Sc-Pt-In compound ScPtIn2 (Cmcm) / r2SCAN / mean Bader basin volume (Sc): 12.8 Å³ / mean Bader basin volume (Pt): 26.5 Å³ / mean Bader basin volume (In): 21.6 Å³
Hf-Zr-Rh-Zn compound HfZrRh4Zn2 (P4/mmm) / r2SCAN / mean Bader basin volume (Hf): 12.1 Å³ / mean Bader basin volume (Zr): 12.1 Å³ / mean Bader basin volume (Rh): 18.4 Å³ / mean Bader basin volume (Zn): 12.0 Å³
Fe-Pd-Al compound FePd6Al (Cmmm) / r2SCAN / mean Bader basin volume (Fe): 10.7 Å³ / mean Bader basin volume (Pd): 16.5 Å³ / mean Bader basin volume (Al): 6.4 Å³
Ti-Nb-Pt compound Ti2NbPt9 (P4/mmm) / r2SCAN / mean Bader basin volume (Ti): 8.9 Å³ / mean Bader basin volume (Nb): 11.6 Å³ / mean Bader basin volume (Pt): 17.1 Å³
Y5As4Te (C2/m) / r²SCAN+rVV10 / mean Bader basin volume (Y): 15.8 Å³ / mean Bader basin volume (As): 33.9 Å³ / mean Bader basin volume (Te): 38.3 Å³
CaPa2S6 (calcium protactinium sulfide) (P-31m) / r²SCAN+rVV10 / mean Bader basin volume (Ca): 14.6 Å³ / mean Bader basin volume (Pa): 18.7 Å³ / mean Bader basin volume (S): 31.7 Å³
Ra2HgO2Br2 (C2/m) / r²SCAN+rVV10 / mean Bader basin volume (Ra): 30.0 Å³ / mean Bader basin volume (Hg): 25.2 Å³ / mean Bader basin volume (O): 16.0 Å³ / mean Bader basin volume (Br): 38.2 Å³
LaNiPdAs2 (lanthanum nickel palladium arsenide) (P4/nmm) / r2SCAN / mean Bader basin volume (La): 20.7 Å³ / mean Bader basin volume (Ni): 13.1 Å³ / mean Bader basin volume (Pd): 18.2 Å³ / mean Bader basin volume (As): 19.6 Å³
Mn3O(PO4)3 (P21/m) / r²SCAN+U / mean Bader basin volume (Mn): 7.5 Å³ / mean Bader basin volume (P): 2.8 Å³ / mean Bader basin volume (O): 14.6 Å³
C17H16N4S (P-1) / r²SCAN+rVV10 / mean Bader basin volume (C): 10.0 Å³ / mean Bader basin volume (H): 6.0 Å³ / mean Bader basin volume (N): 15.2 Å³ / mean Bader basin volume (S): 31.6 Å³
Y3RuZn2 (P4/mmm) / r2SCAN / mean Bader basin volume (Y): 16.4 Å³ / mean Bader basin volume (Ru): 27.7 Å³ / mean Bader basin volume (Zn): 26.4 Å³
CuMn3Cl8 (C2/m) / r²SCAN+U+rVV10 / mean Bader basin volume (Cu): 10.6 Å³ / mean Bader basin volume (Mn): 11.1 Å³ / mean Bader basin volume (Cl): 27.7 Å³
Cs2MoBr2Cl4 (I4/mmm) / r²SCAN+U+rVV10 / mean Bader basin volume (Cs): 35.9 Å³ / mean Bader basin volume (Mo): 12.7 Å³ / mean Bader basin volume (Br): 35.8 Å³ / mean Bader basin volume (Cl): 30.8 Å³
Y2Fe3Al (P63/mmc) / r2SCAN / mean Bader basin volume (Y): 15.8 Å³ / mean Bader basin volume (Fe): 19.0 Å³ / mean Bader basin volume (Al): 16.9 Å³
AgCu2F8 (silver copper fluoride) (P21/c) / r2SCAN / mean Bader basin volume (Ag): 14.3 Å³ / mean Bader basin volume (Cu): 9.0 Å³ / mean Bader basin volume (F): 13.1 Å³
Mn-Ta-Ga compound Mn2TaGa (Fm-3m) / r2SCAN / mean Bader basin volume (Mn): 13.0 Å³ / mean Bader basin volume (Ta): 16.8 Å³ / mean Bader basin volume (Ga): 15.5 Å³
Hf2GeN (P63/mmc) / r2SCAN / mean Bader basin volume (Hf): 13.3 Å³ / mean Bader basin volume (Ge): 22.2 Å³ / mean Bader basin volume (N): 12.0 Å³
Fe-Ni-Pd compound FeNi14Pd (Amm2) / r2SCAN / mean Bader basin volume (Fe): 10.0 Å³ / mean Bader basin volume (Ni): 10.8 Å³ / mean Bader basin volume (Pd): 14.3 Å³
Sc-Pd compound Sc4Pd3 (R-3m) / r2SCAN / mean Bader basin volume (Sc): 12.3 Å³ / mean Bader basin volume (Pd): 29.6 Å³
Ba3Mg2Sn9 (Immm) / r2SCAN / mean Bader basin volume (Ba): 29.6 Å³ / mean Bader basin volume (Mg): 8.8 Å³ / mean Bader basin volume (Sn): 37.1 Å³
Cs-Pb compound Cs2Pb3 (C2/c) / r2SCAN / mean Bader basin volume (Cs): 44.6 Å³ / mean Bader basin volume (Pb): 47.3 Å³
Y3NiSi3 (Imm2) / r2SCAN / mean Bader basin volume (Y): 16.4 Å³ / mean Bader basin volume (Ni): 18.3 Å³ / mean Bader basin volume (Si): 25.0 Å³
In2SiS3 (P-1) / r²SCAN+rVV10 / mean Bader basin volume (In): 28.1 Å³ / mean Bader basin volume (Si): 5.6 Å³ / mean Bader basin volume (S): 29.5 Å³
C14H32N6 (P-1) / r²SCAN+rVV10 / mean Bader basin volume (C): 7.3 Å³ / mean Bader basin volume (H): 6.3 Å³ / mean Bader basin volume (N): 12.0 Å³
V-Mn-Rh compound V5Mn4Rh (P4/mmm) / r2SCAN / mean Bader basin volume (V): 11.3 Å³ / mean Bader basin volume (Mn): 14.7 Å³ / mean Bader basin volume (Rh): 18.6 Å³
NiPd3P2 (nickel palladium phosphide) (Ibam) / r2SCAN / mean Bader basin volume (Ni): 9.8 Å³ / mean Bader basin volume (Pd): 15.7 Å³ / mean Bader basin volume (P): 13.7 Å³
C6H3B3F9K3 (P-1) / r²SCAN+rVV10 / mean Bader basin volume (K): 19.5 Å³ / mean Bader basin volume (B): 1.3 Å³ / mean Bader basin volume (C): 11.7 Å³ / mean Bader basin volume (H): 6.6 Å³ / mean Bader basin volume (F): 15.6 Å³
Ba3IrO6 (C2/m) / r2SCAN / mean Bader basin volume (Ba): 23.8 Å³ / mean Bader basin volume (Ir): 10.5 Å³ / mean Bader basin volume (O): 14.4 Å³
Au-In compound Au4In (P21/c) / r2SCAN / mean Bader basin volume (Au): 20.5 Å³ / mean Bader basin volume (In): 19.4 Å³
BaGaSn (P-6m2) / r2SCAN / mean Bader basin volume (Ba): 30.4 Å³ / mean Bader basin volume (Ga): 28.5 Å³ / mean Bader basin volume (Sn): 36.6 Å³
C9H7NS2 (P21/c) / r²SCAN+rVV10 / mean Bader basin volume (C): 10.8 Å³ / mean Bader basin volume (H): 6.0 Å³ / mean Bader basin volume (N): 13.6 Å³ / mean Bader basin volume (S): 28.1 Å³
CsIrZnH6 (cesium iridium zinc hydride) (P312) / r2SCAN / mean Bader basin volume (Cs): 39.9 Å³ / mean Bader basin volume (Ir): 20.2 Å³ / mean Bader basin volume (Zn): 12.9 Å³ / mean Bader basin volume (H): 7.8 Å³